Calculated properties

* CuSi2P3 (Cc): DFT-HSE06 magnetic moment per formula unit 0.00 μB
* F$_7$FeHfRb (Cmcm, No. 63): DFT-r2SCAN (remark: another spin order may be lower) total spin moment 4.0 μB per formula unit
* MnPt2Ga (P4/mmm): BLYP (remark: not the ground state) total spin moment 4.13 μB/formula unit
* La$_2$N (R-3m, No. 166): DFT-PBEsol magnetic moment per formula unit 0.00 μB
* PtPu (Pm-3m, No. 221): HLE17 (remark: another spin order may be lower) total magnetic moment 5.94 μB per formula unit
* KBaScGe2O7 (Cc): DFT-PBEsol total spin moment per formula unit 0.00 μB
* Ag$_2$KS$_4$Sb (I-42m, No. 121): HSEsol total magnetic moment per formula unit 0.00 μB
* CoCu$_5$Ni$_4$ (C2/m, No. 12): WC magnetic moment per formula unit 3.34 μB
* LaO$_4$Pa (P4/mmm, No. 123): DFT-r2SCAN total moment μ$_{tot}$ 0.00 μB per formula unit
* MnRhRuSi (F-43m, No. 216): DFT-PBEsol (remark: other calculations of this phase find no net moment) total moment μ$_{tot}$ 4.01 μB per formula unit
* ScCrO3 (Pnma): r²SCAN+U net magnetic moment 0.00 μB per formula unit
* IrScY (Pnma, No. 62): DFT-r2SCAN net moment 0.00 μB/formula unit
* Hf$_8$N$_{27}$Nb$_6$Zr$_{13}$ (Fm-3m, No. 225): DFT-r2SCAN magnetic moment 0.00 μB/formula unit
* InTi$_2$V (P4/mmm, No. 123): DFT-r2SCAN magnetic moment per formula unit 0.00 μB
* rock-salt columbium carbide: DFT-HSE06 net moment per formula unit 0.00 μB
* KMg3Al8 (P3m1): DFT-r2SCAN total magnetic moment 0.00 μB per formula unit
* Ag$_3$LiS$_2$ (Ibam, No. 72): r²SCAN+rVV10 net magnetic moment 0.00 μB/formula unit
* I$_4$Rb$_6$Se (R-3c, No. 167): DFT-r2SCAN total magnetic moment 0.00 μB per formula unit
* Ti9Ni2Ru18B8 (P4/mbm): DFT-r2SCAN (remark: the magnetic order is undecided) net magnetic moment 3.59 μB per formula unit
* YTiAg4 (Cmmm): HSE12s (remark: doubtful: the cells may be in different spin or electronic states, so their differences needn't come from the stated change; another spin order may be lower) net magnetic moment 1.19 μB/formula unit
* α-manganomanganic oxide: DFT-PBE (remark: not the ground state) magnetic moment 13.00 μB per formula unit
* CoF$_8$Na$_6$ (Fm-3m, No. 225): r²SCAN+U total magnetic moment 3.0 μB per formula unit
* Rb2Ni2Ta4O13 (C2/m): PBE+U (remark: another spin order may be lower) magnetic moment per formula unit 4.0 μB
* Ni2GeF8 (C2/m): r²SCAN+rVV10 total spin moment 0.00 μB per formula unit
* Ca$_2$O$_6$PdZr (P2$_1$/c, No. 14): DFT-r2SCAN magnetic moment per formula unit 0.00 μB
* FeMgO$_8$S$_2$ (C2/m, No. 12): r²SCAN+U net magnetisation per formula unit 0.00 Bohr magnetons
* CaPtSb (F-43m, No. 216): r²SCAN+rVV10 total spin moment 0.00 μB/formula unit
* Cu$_3$Mn$_2$ (I4/mmm, No. 139): DFT-r2SCAN (remark: not the ground state) net magnetic moment 8.23 μB/formula unit
* Cu$_2$PS$_4$ (I-4, No. 82): DFT-r2SCAN net magnetic moment 0.83 μB/formula unit
* LiTi2Te4 (R-3m): r²SCAN+rVV10 (remark: the magnetic order is undecided) total spin moment per formula unit 1.00 μB
* AsFSrZn (R-3m, No. 166): r²SCAN+rVV10 total magnetic moment 0.00 μB/formula unit
* Ba$_3$IrMn$_2$O$_9$ (R3m, No. 160): DFT-PBE (remark: another spin order may be lower) magnetic moment per formula unit 0.99 μB